LaPdCu₂ (Cmcm); r2SCAN; electrons per atom (filled shells, La 5d): 2.3; band centre from the Fermi level (filled shells, La 5d): -2.63 eV; electrons per atom (filled shells, La 4f): 0.2; band centre from the Fermi level (filled shells, La 4f): -2.30 eV; electrons per atom (filled shells, Pd 4d): 9.3; band centre from the Fermi level (filled shells, Pd 4d): -3.19 eV
beta-Ga₂O₃, S_O-Si_Ga associate; HSE06 (remark: S_O–Si_Ga(+7) may not be converged; the host may rearrange around S_O–Si_Ga(+7); shallow levels aren't counted); highest stable charge: 7 e